Calculated properties

Crystal & Space group & Theory & Result \\
\hline
orthorhombic Ca4N2S & Cmcm, no. 63 & DFT-r2SCAN & mean phonon frequency (Ca) 206 cm-1; mean phonon frequency (N) 346 cm-1; mean phonon frequency (S) 207 cm-1 \\
orthorhombic BaIn2Se2S2 & Cccm, no. 66 & r2SCAN+rVV10 & mean phonon frequency (Ba) 83 cm-1; mean phonon frequency (In) 125 cm-1; mean phonon frequency (Se) 137 cm-1; mean phonon frequency (S) 224 cm-1 \\
tetragonal CuInGa4Te8 & P-42m, no. 111 & r2SCAN+rVV10 & mean phonon frequency (Cu) 125 cm-1; mean phonon frequency (In) 118 cm-1; mean phonon frequency (Ga) 157 cm-1; mean phonon frequency (Te) 107 cm-1 \\
La2NSeF & C2/m & DFT-r2SCAN & mean phonon frequency (La) 128 cm-1; mean phonon frequency (N) 410 cm-1; mean phonon frequency (Se) 115 cm-1; mean phonon frequency (F) 260 cm-1 \\
BiGaO3 & R3c & DFT-r2SCAN & mean phonon frequency (Bi) 102 cm-1; mean phonon frequency (Ga) 226 cm-1; mean phonon frequency (O) 402 cm-1 \\
skutterudite CoAs3 & Im-3 & DFT-r2SCAN & mean phonon frequency (Co) 269 cm-1; mean phonon frequency (As) 198 cm-1 \\
monoclinic W2Te3Se & Pm, no. 6 & r2SCAN+rVV10 & mean phonon frequency 148 cm-1; Debye temperature of the mean phonon frequency 283 K; widest phonon gap 17 cm-1; zero point energy 27.5 meV/atom; isochoric specific heat at 298 K 0.172 J/(g K) \\
orthorhombic Cs2Li14Pb3O14 & Immm, no. 71 & DFT-r2SCAN & mean phonon frequency (Cs) 77 cm-1; mean phonon frequency (Li) 432 cm-1; mean phonon frequency (Pb) 135 cm-1; mean phonon frequency (O) 368 cm-1 \\
monoclinic Sn(SeO3)2 & P21/c, no. 14 & DFT-r2SCAN & mean phonon frequency (Sn) 203 cm-1; mean phonon frequency (Se) 258 cm-1; mean phonon frequency (O) 438 cm-1 \\
saltonseaite (K3NaMnCl6) & R-3c & r2SCAN+U+rVV10 & mean phonon frequency (K) 113 cm-1; mean phonon frequency (Na) 154 cm-1; mean phonon frequency (Mn) 156 cm-1; mean phonon frequency (Cl) 145 cm-1 \\
orthorhombic antiperovskite Ca3PN & - & DFT-r2SCAN & mean phonon frequency (Ca) 189 cm-1; mean phonon frequency (P) 190 cm-1; mean phonon frequency (N) 393 cm-1 \\
tetragonal LiSi2B & P42/nmc, no. 137 & DFT-r2SCAN & mean phonon frequency (Li) 314 cm-1; mean phonon frequency (Si) 336 cm-1; mean phonon frequency (B) 595 cm-1 \\
CdSnSbAs & I212121 & r2SCAN+rVV10 & mean phonon frequency 127 cm-1; Debye temperature of the mean phonon frequency 243 K; widest phonon gap 0 cm-1; zero point energy 23.5 meV/atom; isochoric specific heat at 298 K 0.224 J/(g K) \\
trigonal ZnRhF6 & P-31c, no. 163 & DFT-r2SCAN & mean phonon frequency (Zn) 175 cm-1; mean phonon frequency (Rh) 279 cm-1; mean phonon frequency (F) 303 cm-1 \\
rhombohedral Rb2TiTeO6 & R3, no. 146 & DFT-r2SCAN & mean phonon frequency (Rb) 101 cm-1; mean phonon frequency (Ti) 313 cm-1; mean phonon frequency (Te) 241 cm-1; mean phonon frequency (O) 437 cm-1 \\
hexagonal HfCuSn & P63mc, no. 186 & DFT-r2SCAN & mean phonon frequency (Hf) 108 cm-1; mean phonon frequency (Cu) 142 cm-1; mean phonon frequency (Sn) 144 cm-1 \\